HSE run on cubic RbBeF3 (Pm-3m) finished: theoretical minimum direct energy gap = 9.49 eV, density = 4.53 g/cm^3, formation energy with respect to competing phases = 488 meV atom⁻¹
r²SCAN run on tetragonal Mg3B2N4 (P42/mcm) finished: theoretical minimum direct energy gap = 2.79 eV
r²SCAN run on orthorhombic KUVO6 (Cmme) finished: theoretical minimum direct energy gap = 2.67 eV
HSE run on trigonal SrMgSbH (P3m1) finished: theoretical minimum direct energy gap = 2.87 eV, density = 4.16 g/cm^3
HSE run on YBi2O3Cl3 (Pmmn) finished: theoretical minimum direct energy gap = 4.19 eV
HSE run on AgBe2InTe4 (I-4) finished: theoretical minimum direct energy gap = 1.64 eV
HSE run on monoclinic Li3Ag9Au4Te8 (C2) finished: theoretical minimum direct energy gap = 0.74 eV, theoretical band-gap energy (incl. SOC) = 0.64 eV
HSE run on monoclinic ordered Cs0.5Li0.5N3 (P21/c) finished: theoretical minimum direct energy gap = 5.91 eV